Within r2SCAN, Ni5Pt7 (space group P-1, No. 2) is found to have a formation energy of -0.08 eV/atom.

Co3Ga2 (space group P4/mmm) was studied in MACE-MPA-0 (machine-learned potential), where its formation energy equals -0.20 eV/atom.